Calculated properties

LaCoAgSi2 in F222 by LDA (VWN) (remark: another spin order may be lower) → total magnetic moment 0.98 μB per formula unit